Calculated properties

HfPdCo₅Ge₄ [Amm2] by DFT (PBEsol) => formation energy from the elements -0.39 eV atom⁻¹
KCu4AsS4 [P21] by DFT-LDA => formation energy from the elements -0.42 eV atom⁻¹
Ag₈SF₆ [R-3] by DFT-LDA (remark: doubtful: it includes the strain energy of another functional's geometry) => formation energy from the elements -0.84 eV atom⁻¹
Mg4Pt2Ag [I4/mmm] by DFT (r2SCAN) => formation energy from the elements -0.60 eV atom⁻¹
SrGa4O7 [C2/c] by DFT (PBEsol) => formation energy from the elements -2.14 eV atom⁻¹
K2Ag2SnS4 [P2/c] by r2SCAN+rVV10 => formation energy from the elements -0.78 eV atom⁻¹
Sn5SSe3Te [R3m] by r2SCAN+SOC (remark: doubtful: it includes the strain energy of another functional's geometry) => formation energy from the elements -0.36 eV atom⁻¹
GaLuH₄F₂ [I4/mmm] by DFT (r2SCAN) => formation energy from the elements -1.23 eV atom⁻¹
BiSb₃ [R3m] by DFT (r2SCAN) => formation energy from the elements 0.00 eV atom⁻¹
Au₄Ag₅Pt₂ [P2/m] by DFT (r2SCAN) => formation energy from the elements 0.00 eV atom⁻¹
Mn₂Ba₂Sb₂O [P6₃/mmc] by r2SCAN+rVV10 => formation energy from the elements -1.40 eV atom⁻¹
tristrontium aluminate [P2₁2₁2] by hybrid DFT (HSE06) => formation energy from the elements -3.03 eV atom⁻¹ [measured: Sr3Al2O6 (Pa-3): formation enthalpy -844.79 kcal/mol (298 K)]
V₄Y₃EuO₁₆ [C222] by DFT (r2SCAN) => formation energy from the elements -3.21 eV atom⁻¹
silver(II) sulphate [I-4] by DFT (PBEsol) => formation energy from the elements -0.95 eV atom⁻¹
Sb₁₅IF₄₈ [Cm], non-spin-polarized by optB86b-vdW => formation energy from the elements -2.33 eV atom⁻¹
La₃Si₂ [P4/mbm] by MACE-MPA-0 (a learned potential that was trained on PBE), at its own relaxed structure and not DFT's => formation energy from the elements -0.65 eV atom⁻¹
SnGa₂Ba₂GeSb₆ [Pm] by GAM => formation energy from the elements -0.18 eV atom⁻¹
VCu₂O₅ [Pnnm] by DFT (r2SCAN) => formation energy from the elements -1.44 eV atom⁻¹
Eu₃SbO₆ [R-3] by DFT (r2SCAN) => formation energy from the elements -2.79 eV atom⁻¹
Ag₃Li₂KO₆ [C2/m] by DFT (r2SCAN) => formation energy from the elements -0.79 eV atom⁻¹
monocalcium silicate [C2/c] by DFT (r2SCAN) => formation energy from the elements -3.23 eV atom⁻¹ [measured: CaSiO3 (phase not stated): formation enthalpy -378.6 kcal/mol (298 K)]
CuTlTe2 [P-4m2] by DFT (PBEsol) => formation energy from the elements -0.07 eV atom⁻¹ [measured: CuTlTe2 (phase not stated): formation enthalpy -72.6 kJ/mol (298 K, EMF)]
Sn₆Bi₂Se₉ [Cmcm] by r2SCAN+rVV10 => formation energy from the elements -0.43 eV atom⁻¹
CCl₃F₃Si [C2/m] by PET-MAD-S 1.6+D3(BJ) (machine-learned potential) => formation energy from the elements -1.59 eV atom⁻¹